crystal  symmetry  case  theory  result
Y₃ZrSb₄  #65  -  r²SCAN+rVV10  resistivity–mean free path product along the worst axis 28.6 ×10⁻¹⁶ Ω m²
Cd₂SiSeS₃  #1  at the lattice parameters of Hg₂SiSeS₃  DFT (r2SCAN)  lowest zone-center optical phonon frequency (negative if imaginary) 60.39 cm⁻¹
junction between GaAs₁₋ₓSbₓ (x = 0.9375) and AlₓGa₁₋ₓSb (x = 0.375) (substrate: Al₀.₃₇₅Ga₀.₆₂₅Sb(001))  -  -  HSE06 + SOC  conduction-band offset (Al₀.₃₇₅Ga₀.₆₂₅Sb minus GaAs₀.₀₆₂₅Sb₀.₉₃₇₅) 0.412 eV; valence-band offset (GaAs₀.₀₆₂₅Sb₀.₉₃₇₅ minus Al₀.₃₇₅Ga₀.₆₂₅Sb) 0.184 eV; computed E_g(GaAs₀.₀₆₂₅Sb₀.₉₃₇₅) 0.452 eV; computed E_g(Al₀.₃₇₅Ga₀.₆₂₅Sb) 1.048 eV
Hf₄S₄Te₃Se  -  two-dimensional structure  DFT (r2SCAN)  valence band maximum below the vacuum level 5.27 eV
Mn₂Ru₄Al₃In₃  #139  -  DFT (PBEsol)  lowest zone-center optical phonon frequency (negative if imaginary) 51.46 cm⁻¹
ZrCrAl₆  #123  -  DFT (r2SCAN)  V/N 16.1 Å3/atom
PbBi₂Ta₂O₉  #63  -  r²SCAN + SOC  magnitude of the valence-band spin splitting 0.00 meV; valence-band linear Rashba/Dresselhaus spin-splitting coefficient 0.00 eV Å; spin splitting of the conduction band 0.00 meV; SOC-induced spin-splitting parameter α (conduction band) 0.00 eV Å
wolframite-type gallium orthotantalate  -  +2.4% biaxial strain parallel to (001)  hybrid DFT (HSE06)  lowest zone-center optical phonon frequency (negative if imaginary) 108.9 cm⁻¹
Mn₂FePtNi₈  #8  +0.8% biaxial strain parallel to (100)  hybrid DFT (HSE06)  density of states N(E) averaged over approximately E_F ± 0.4 eV 0.200 states/eV per atom; spin polarisation in the vicinity of the Fermi level 4.96 %; maximum site-projected spin moment 3.929 μ_B
ZrTa₂MoB₄  #25  -  DFT (PBEsol)  lowest zone-center optical phonon frequency (negative if imaginary) 125.8 cm⁻¹; electron-phonon interaction constant lambda 0.236; electron mean free path at room temperature 13.06 nm
CsGeVI₆  #5  -  r²SCAN+U+rVV10  m_h at 2° to [100] 1.1 m_e; m_h* (∥ b) 1.8 m_e; effective hole mass along a direction tilted 2° from the normal to the a–b plane 9.1 m_e
KLaO₂  #194  -  DFT (r2SCAN)  net magnetization 0.00 μB/atom